cubic MgZrRhCu (#216) was studied in DFT (LDA), where its conventional cell volume equals 249.1 Å³ and its number of atoms in the cell equals 16.
Within PET-OMat-S (machine-learned potential), tetragonal IrNi5Cu4 (#123) is found to have a unit cell volume (10 atoms) of 115.8 Å³.
tetragonal CaPtPd2 (#123) was studied in PET-OMat-S (machine-learned potential), where its cell volume (4 atoms) equals 70.15 Å³ and its volume per atom equals 17.54 Å³.
Within DFT-r2SCAN, ZrVZn (Imma) is found to have a conventional cell volume (Z = 4) of 205.3 Å³ and a volume per atom of 17.11 Å³.